DFT results

With r2SCAN, we obtain for CaHgAs [P-1] a frequency of the highest optical mode at Γ in the computed cell of 195.9 cm^-1.